When Ca2AlWO6 (space group #14) is calculated with r²SCAN+U, the rms displacement along one axis at 0 K (Ca) is 0.048 Å, the rms displacement along one axis at 0 K (Al) is 0.043 Å, the rms displacement along one axis at 0 K (W) is 0.025 Å and the rms displacement along one axis at 0 K (O) is 0.055 Å.

When ScAl(BO3)2 (space group R-3) is calculated with r²SCAN, the vibrational free energy (50 K) is 107 meV/atom, the vibrational free energy (100 K) is 107 meV/atom, the vibrational free energy (200 K) is 103 meV/atom, the vibrational free energy (298 K) is 94 meV/atom, the vibrational free energy (600 K) is 38 meV/atom and the vibrational free energy (1000 K) is -86 meV/atom.